First-principles data

DFT (r2SCAN) gives orthorhombic Zr3CoC (space group Cmcm) (remark: the magnetic order is undecided) a total magnetic moment of 0.00 μB/formula unit. r2SCAN+U gives orthorhombic Cs2MoO3 (space group Cmcm) a total magnetic moment of 0.00 μB/formula unit. vdW-DF3-opt2 predicts that monoclinic BaTeO3 (space group P2_1/m) has a total magnetic moment of 0.00 μB/formula unit. DFT (r2SCAN) gives orthorhombic BaFe2OS2 (space group Pmmn) a total magnetic moment of 0.00 μB/formula unit. DFT (r2SCAN) gives hexagonal Y3Mo2Si3 (space group P6_3/mcm) a total magnetic moment of 0.00 μB/formula unit. TPSS predicts that MnCrP8 (space group C2) (remark: another spin order may be lower) has a total magnetic moment of 1.32 μB/formula unit. DFT (r2SCAN) predicts that cubic Ca7Ce8CrRe8H48 (space group F-43m) (remark: the magnetic order is undecided) has a total magnetic moment of 12.00 μB/formula unit. DFT (r2SCAN) predicts that monoclinic NbBr5 (space group C2/m) has a total magnetic moment of 0.00 μB/formula unit. DFT (r2SCAN) gives hexagonal Zr2Mo3Al (space group P6_3/mmc) a total magnetic moment of 0.00 μB/formula unit. DFT (r2SCAN) gives hexagonal Pr3PdPt2Al3 (space group P-62m) (remark: 4f moments left out) a total magnetic moment of 0.00 μB/formula unit. hybrid DFT (HSE06) predicts that tetragonal Sc5Co4Sn (space group P4/mmm) (remark: doubtful: it relaxed to a cell whose proportions differ from the given one's by over 8%) has a total magnetic moment of 1.89 μB/formula unit. PBE+SOC predicts that cubic PtFe (space group Pm-3m) (remark: not the ground state) has a total magnetic moment of 3.41 μB/formula unit. DFT (r2SCAN) gives tetragonal La2FeRuSi2 (space group P-4m2) a total magnetic moment of 0.00 μB/formula unit. DFT (r2SCAN) predicts that orthorhombic LuInGa2O6 (space group Pna2_1) has a total magnetic moment of 0.00 μB/formula unit. DFT (r2SCAN) predicts that monoclinic YFe3RhAs12 (space group P2/c) has a total magnetic moment of 0.00 μB/formula unit. DFT (r2SCAN) gives monoclinic Ag2RhHfO5 (space group C2/m) a total magnetic moment of 0.00 μB/formula unit. DFT (r2SCAN) predicts that cubic AcIn3 (space group Pm-3m) has a total magnetic moment of 0.00 μB/formula unit. DFT (PBE) predicts that spinel CuRh2S4 (space group Fd-3m) has a total magnetic moment of 0.00 μB/formula unit. DFT (r2SCAN) gives orthorhombic CaLaTc4Si4 (space group Cmmm) (remark: the magnetic order is undecided) a total magnetic moment of 0.00 μB/formula unit. DFT (r2SCAN) gives TiCoRh (space group P2/c) (remark: doubtful: it relaxed to a cell whose proportions differ from the given one's by over 8%; another spin order may be lower) a total magnetic moment of 1.10 μB/formula unit. DFT (r2SCAN) predicts that tetragonal Y2HfWO8 (space group I-4) has a total magnetic moment of 0.00 μB/formula unit. hybrid DFT (HSE06) predicts that CuHg2InSe4 (space group I-42m) has a total magnetic moment of 0.00 μB/formula unit. DFT (r2SCAN) gives tetragonal SrMnSn (space group P4/nmm) (remark: not the ground state) a total magnetic moment of 4.76 μB/formula unit. DFT (r2SCAN) predicts that cubic AgAsO3 (space group F-43m) has a total magnetic moment of 0.00 μB/formula unit.